Calculated properties

## perovskite NaO3Sb in No. 62
DFT (r2SCAN) results
elastic stiffness constant C11: 298 GPa
elastic stiffness constant C12: 69.6 GPa
elastic stiffness constant C13: 108 GPa
elastic stiffness constant C22: 329 GPa
elastic stiffness constant C23: 53.1 GPa
elastic stiffness constant C33: 265 GPa